With PBEsol, we obtain for LiIBr2 (P63/mmc) (under uniaxial strain of -1% in the [1-100] direction) an energy relative to the unstrained cell of 0.171 meV/atom and a uniaxial stress, positive in tension of -0.181 GPa.
With r2SCAN, we obtain for Ba3CaSe4 (P4/mmm) (-4.5% uniaxial strain along [110], other dimensions held) an energy relative to the unstrained cell of 24.20 meV/atom and a uniaxial stress, positive in tension of -5.516 GPa.
Calculations on ordered Si0.25Ge0.75 (R3m) (+3% equibiaxial strain in (0001), other strain components zero) with rev-vdW-DF2 yield an energy relative to the unstrained cell of 19.93 meV/atom and a mean in-plane stress, positive in tension of 4.242 GPa.
Calculations on CsVOBrCl3 (P1) ((100) in-plane biaxial strain of -1%) with OFR2 yield an energy relative to the unstrained cell of 0.405 meV/atom and a mean in-plane stress, positive in tension of -0.195 GPa.
With MS1, we obtain for ilmenite-type ZnSiO3 (R-3) (under uniaxial strain of -2.25% in the [1-100] direction) an energy relative to the unstrained cell of 4.627 meV/atom and a uniaxial stress, positive in tension of -6.887 GPa.
With MACE-MPA-0+D3(BJ) (machine-learned potential), we obtain for NdHI2 (P63/mmc) (+1.5% shear strain between [11-20] and [0001]) an energy relative to the unstrained cell of 0.149 meV/atom and a shear stress of 0.113 GPa.
With vdW-DF3-opt2, we obtain for niobium arsenide (NbAs) (I41md) ((110) in-plane biaxial strain of +1%) an energy relative to the unstrained cell of 3.855 meV/atom and a mean in-plane stress, positive in tension of 3.785 GPa.
With PET-OMat-S (machine-learned potential), we obtain for TaFeGa5 (P4/mmm) (-2.25% biaxial strain in the (001) plane) an energy relative to the unstrained cell of 9.617 meV/atom and a mean in-plane stress, positive in tension of -4.477 GPa.
With PBEsol, we obtain for Ga6AlN2As5 (Cm) (-3.6% uniaxial strain along [010], other dimensions held) an energy relative to the unstrained cell of 12.73 meV/atom and a uniaxial stress, positive in tension of -6.184 GPa.
With MACE-MPA-0 (machine-learned potential), we obtain for the Cr-Au-Ni compound CrAu2Ni (I-4m2) (under uniaxial strain of -3.6% in the [110] direction) an energy relative to the unstrained cell of 12.02 meV/atom and a uniaxial stress, positive in tension of -7.432 GPa.
With r2SCAN, we obtain for ZnGaAsS (R3m) ((0001) in-plane biaxial strain of +0.8%) an energy relative to the unstrained cell of 1.391 meV/atom and a mean in-plane stress, positive in tension of 1.293 GPa.
Calculations on Ga2AlN3 (P3m1) (+1.5% uniaxial strain along [0001]) with PET-MAD-S 1.6 (machine-learned potential) yield an energy relative to the unstrained cell of 2.970 meV/atom and a uniaxial stress, positive in tension of 5.799 GPa.
With AM05, we obtain for pyrite-type GeN2 ((001) in-plane biaxial strain of +1.5%) an energy relative to the unstrained cell of 6.501 meV/atom and a mean in-plane stress, positive in tension of 8.170 GPa.
With r2SCAN, we obtain for Pb3Sn3SeS5 (Cm) ((100) in-plane biaxial strain of -0.75%) an energy relative to the unstrained cell of 0.518 meV/atom and a mean in-plane stress, positive in tension of -0.416 GPa.
Calculations on magnesium zinc oxide (MgZn2O3) (I4/mmm) (+2.25% equibiaxial strain in (001), other strain components zero) with PBEsol yield an energy relative to the unstrained cell of 9.416 meV/atom and a mean in-plane stress, positive in tension of 7.653 GPa.
With rev-vdW-DF2, we obtain for NiAs-type SnCu ((0001) in-plane biaxial strain of +2%) (remark: doubtful) an energy relative to the unstrained cell of 7.188 meV/atom.
Calculations on francium potassium fluoride (FrK2F3) (P-3m1) (under uniaxial strain of +2.4% in the [0001] direction) with SG4 yield an energy relative to the unstrained cell of 0.997 meV/atom and a uniaxial stress, positive in tension of 0.757 GPa.
Calculations on RuPdNi2B2 (Fmm2) (-2.4% biaxial strain in the (010) plane, other dimensions held) with PBEsol yield an energy relative to the unstrained cell of 23.70 meV/atom and a mean in-plane stress, positive in tension of -16.88 GPa.
Calculations on cesium potassium sodium antimonide (CsKNaSb) (P-3m1) (ε = -4.5% along [11-20], all other strain components zero) with LDA yield an energy relative to the unstrained cell of 8.701 meV/atom and a uniaxial stress, positive in tension of -1.725 GPa.
With PET-OMat-S (machine-learned potential), we obtain for La2Pt3Ag3 (Amm2) (+3.6% biaxial strain in the (001) plane) an energy relative to the unstrained cell of 17.41 meV/atom and a mean in-plane stress, positive in tension of 2.786 GPa.
Calculations on ordered In0.25Ga0.25Al0.5N (I-42m) (+2.4% equibiaxial strain in (001), other strain components zero) with r2SCAN yield an energy relative to the unstrained cell of 16.44 meV/atom and a mean in-plane stress, positive in tension of 9.114 GPa.
Calculations on the Mg-Y-Sc-Ir compound Mg4YSc3Ir2 (Amm2) ((010) in-plane biaxial strain of -0.75%) with PBEsol yield an energy relative to the unstrained cell of 0.610 meV/atom and a mean in-plane stress, positive in tension of -0.585 GPa.
With MACE-MPA-0+D3(BJ) (machine-learned potential), we obtain for ThSe2Cl2 (C2/m) (+3% equibiaxial strain in (001), other strain components zero) an energy relative to the unstrained cell of 12.34 meV/atom and a mean in-plane stress, positive in tension of 2.148 GPa.
Calculations on Mg2TiSiN4 (Pmn21) ((001) in-plane biaxial strain of +1.5%) with PBEsol yield an energy relative to the unstrained cell of 4.059 meV/atom and a mean in-plane stress, positive in tension of 3.756 GPa.
Calculations on lead tin zinc selenide (Pb5SnZnSe7) (R3m) (under uniaxial strain of +2% in the [0001] direction) with PET-OMAD-S (machine-learned potential) yield an energy relative to the unstrained cell of 1.324 meV/atom and a uniaxial stress, positive in tension of 0.826 GPa.
With r2SCAN, we obtain for titanium vanadium nickel silicide (TiV2NiSi2) (R-3m) (-4.5% equibiaxial strain in (0001), other strain components zero) an energy relative to the unstrained cell of 61.19 meV/atom and a mean in-plane stress, positive in tension of -15.16 GPa.
Calculations on wurtzite InP (under uniaxial strain of +0.5% in the [1-100] direction) with PBEsol yield an energy relative to the unstrained cell of 0.145 meV/atom and a uniaxial stress, positive in tension of 0.439 GPa.
Calculations on ordered YSc0.5In0.5N2 (Pmm2) (under uniaxial strain of -3.6% in the [001] direction) with revTPSS yield an energy relative to the unstrained cell of 17.94 meV/atom and a uniaxial stress, positive in tension of -11.81 GPa.
Calculations on Y2AuMg (Fm-3m) (+1% biaxial strain in the (111) plane) with PET-OMat-S (machine-learned potential) yield an energy relative to the unstrained cell of 1.564 meV/atom and a mean in-plane stress, positive in tension of 1.017 GPa.
With SevenNet-l3i5+D3(BJ) (machine-learned potential), we obtain for ordered Mg0.4Cd0.6S (Imm2) ((100) in-plane biaxial strain of +2%) an energy relative to the unstrained cell of 4.731 meV/atom and a mean in-plane stress, positive in tension of 1.612 GPa.
Calculations on the Co-Pt-Ni compound Co2PtNi (Amm2) ((100) in-plane biaxial strain of -1.5%) with PBEsol (remark: doubtful) yield an energy relative to the unstrained cell of 8.803 meV/atom and a mean in-plane stress, positive in tension of -7.342 GPa.
Calculations on strontium aluminum sulfide (SrAl2S4) (I422) ((110) in-plane biaxial strain of -1.6%) with PBEsol yield an energy relative to the unstrained cell of 3.685 meV/atom and a mean in-plane stress, positive in tension of -1.659 GPa.